{"formula": "orthorhombic TiSi3C4", "sg": "Amm2", "case": "(001) biaxial strain, ε = +2%", "xc": "r2SCAN", "E(ε) − E(0) [meV/atom]": 9.309, "mean in-plane normal stress in the tension-positive convention [GPa]": 6.694}
{"formula": "orthorhombic Cu6Au5Si", "sg": "Immm", "xc": "r2SCAN", "reflectivity (450 nm) [%]": 56, "reflectivity (550 nm) [%]": 64, "reflectivity (633 nm) [%]": 74, "reflectivity (650 nm) [%]": 76}